{"compound": "rhombohedral BiAlO3 (11-20)/antiperovskite Na3OCl (110)", "method": "r2SCAN+rVV10", "shortest film–substrate distance [Å]": 2.06}
{"compound": "CsCl-type ThTe (110)/orthorhombic K2S3 (010)", "method": "r2SCAN+rVV10", "shortest film–substrate distance [Å]": 2.57, "interface dipole potential step ΔV [eV]": -1.03}
{"compound": "cubic PtSn2 (110)/tetragonal Zr3GeO8 (101)", "method": "r2SCAN+rVV10", "shortest film–substrate distance [Å]": 2.23, "interface dipole potential step ΔV [eV]": 0.688}
{"compound": "P4/mmm NbIr(110) on F-43m InP(110)", "method": "r2SCAN+rVV10", "shortest film–substrate distance [Å]": 2.47, "interface dipole potential step ΔV [eV]": 0.108}
{"compound": "Fm-3m Au(111) on R-3c AlF3(0001), fit 4", "method": "r2SCAN+rVV10", "shortest film–substrate distance [Å]": 3.04, "interface dipole potential step ΔV [eV]": 0.186}
{"compound": "rhombohedral RbLuSe2 (0001)/rhombohedral CrGeTe3 (0001)", "method": "r2SCAN+rVV10", "shortest film–substrate distance [Å]": 3.72}
{"compound": "cubic AuZn (100)/rhombohedral Sb2TeSe2 (0001)", "method": "r2SCAN+rVV10", "shortest film–substrate distance [Å]": 2.67}
{"compound": "hexagonal Co (0001)/orthorhombic InGaN2 (010) [wurtzite (10-10)]", "method": "r2SCAN+rVV10", "shortest film–substrate distance [Å]": 2.07, "interface dipole potential step ΔV [eV]": 0.89}